DFT results

According to optB86b-vdW, SnCl2 in P3 has a volume of the unit cell (27 atoms) of 686.9 Å³. According to LDA, titanium disilicide in No. 181 has a volume of the unit cell (9 atoms) of 122.4 Å³. According to r²SCAN+rVV10, FrCl4F in No. 12 has a volume of the unit cell (Z = 2) of 397.6 Å³ and a volume per atom of 33.13 Å³. At the HSE06 level, AlIn3N4 in No. 8 shows a volume of the unit cell of 225.1 Å³ and a number of atoms in the cell of 16.